Calculated properties

Calculations on LaHfIr₂Al (I-4m2) with DFT (r2SCAN) yield a La 5d projected DOS at the Fermi level (states/eV per La atom) of 0.73, a La 4f projected DOS at the Fermi level (states/eV per La atom) of 0.091, a Hf 5d projected DOS at the Fermi level (states/eV per Hf atom) of 0.64, an Ir 5d projected DOS at the Fermi level (states/eV per Ir atom) of 0.35 and an Al 3p projected DOS at the Fermi level (states/eV per Al atom) of 0.56.

With DFT (r2SCAN), we obtain for Tm₃Mg₂Al₂ (Cmmm) a Tm 5d projected DOS at the Fermi level (states/eV per Tm atom) of 1.17 and an Al 3p projected DOS at the Fermi level (states/eV per Al atom) of 0.26.